According to the learned potential PET-OMATPES, at its own relaxed structure and not DFT's, tetragonal Ni2Al [I4/mmm, tetragonal] has a MLIP-relaxed volume of 11.22 Å³/atom, a MLIP formation energy (MLIP-relaxed structures) of -0.435 eV per atom and a ΔE_MLIP vs. competing phases (all phases MLIP-relaxed) of 77 meV per atom.
At the the learned potential PET-OMATPES, at its own relaxed structure and not DFT's level, orthorhombic Mn2SnSiO6 [Pnma, orthorhombic] shows a MLIP-relaxed volume of 12.12 Å³/atom, a MLIP formation energy (MLIP-relaxed structures) of -2.181 eV per atom and a ΔE_MLIP vs. competing phases (all phases MLIP-relaxed) of 82 meV per atom.
According to the learned potential PET-MAD, at its own relaxed structure and not DFT's, monoclinic BiAl3Te6 [C2, monoclinic] has a MLIP-relaxed volume of 33.96 Å³/atom, a MLIP formation energy (MLIP-relaxed structures) of -0.439 eV per atom and a ΔE_MLIP vs. competing phases (all phases MLIP-relaxed) of 67 meV per atom.